First-principles data

According to PET-MAD corrected by r²SCAN+rVV10, by heating in classical dynamics, Cs2Ag3TeBr3 in P21 (temperature: 800) has a T_s (first symmetry-changing transition of the MD-averaged structure, DFT-corrected ML potential) of 325 K.